DFT results

Formula & Symmetry & Functional & Result \\
\hline
cubic ScIr$_{2}$Cd & Fm-3m & DFT (LDA) & volume of the unit cell 251.2 Å³; number of atoms in the cell 16 \\
hexagonal Zr$_{3}$Ir$_{2}$PdAl$_{3}$ & P-62m & DFT (r2SCAN) & unit cell volume 156.8 Å³; number of formula units Z 1 \\
α-manganese(II) sulfide & - & PBE0 & unit cell volume (Z = 4) 141.1 Å³ \\
tetragonal YScCr$_{2}$O$_{8}$ & I-4m2 & DFT (r2SCAN) & unit cell volume 297.0 Å³; number of formula units Z 2; volume per atom 12.38 Å³ \\
cubic V$_{3}$In & Pm-3n & DFT (r2SCAN) & conventional cell volume 121.4 Å³; number of atoms in the cell 8 \\
tetragonal NaLaHf$_{2}$O$_{6}$ & I-42m & DFT (r2SCAN) & volume of the unit cell 263.4 Å³; number of atoms in the cell 20 \\
cubic ordered Si$_{0.125}$Ge$_{0.875}$ & P-43m & PET-OMat-S (machine-learned potential) & conventional cell volume 187.3 Å³; number of atoms in the cell 8; volume per atom 23.42 Å³ \\
triclinic CuTiPS$_{5}$ & P-1 & r²SCAN+rVV10 & conventional cell volume (32 atoms) 665.0 Å³ \\